Simulation summary

r2SCAN+rVV10 predicts that LiTlHPO3 (space group C2) has a cell volume V (Z = 4) of 377.7 Å³.